Calculations on K4ZnCdPbSn (space group No. 8) with PET-MAD-S 1.6 (machine-learned potential) yield a unit-cell volume of 599.2 Å³ and a number of atoms in the cell of 16.